Calculated properties

| formula | symmetry | theory | theoretical VBM–CBM gap [eV] |
|---|---|---|---|
| Ag1 Hg2 In1 Se4 | P1 | GAM | 0.00 |
| Ga2Ti2O7 | P21/c | HSE06 | 5.03 |